Calculated properties

- La6Mg2FeCo (R3m), Mössbauer hyperfine parameters of 57Fe: r2SCAN Fe IS vs. α-Fe -0.37 mm/s, quadrupole splitting (QS) at the Fe site -0.25 mm/s, zz component of the Fe electric-field-gradient tensor in its principal axis system -1.53 ×10²¹ V/m², iron electric field gradient (EFG) asymmetry parameter 0.01